DFT results

r2SCAN, from the optical spectrum predicts that Hf3ZrP4 (space group P3m1) has a plasma frequency ω_p of the free electrons of 3.31 eV.
r2SCAN, from the optical spectrum gives NaSrBiI₂ (space group I4/mmm) a plasma frequency ω_p of the free electrons of 2.79 eV.
r2SCAN, from the optical spectrum predicts that Li₂Hg (space group P6/mmm) has a plasma frequency ω_p of the free electrons of 7.14 eV.
r2SCAN, from the optical spectrum gives Th3C2As (space group P-3m1) a plasma frequency ω_p of the free electrons of 3.06 eV.
PBEsol, from the optical spectrum gives Pt2Ga2Sn (space group P-3m1) (wavelength: 633, thickness: 10) a plasma frequency ω_p of the free electrons of 7.14 eV.
r2SCAN, from the optical spectrum gives TaWB₃ (space group Cmcm) a plasma frequency ω_p of the free electrons of 5.69 eV.
r2SCAN, from the optical spectrum predicts that BaCu₉P₂ (space group I4/mmm) (wavelength: 800, thickness: 10) has a plasma frequency ω_p of the free electrons of 4.89 eV.
r2SCAN, from the optical spectrum gives BaPb₃Sn₂ (space group P3̄m1) (wavelength: 689, thickness: 10) a plasma frequency ω_p of the free electrons of 5.51 eV.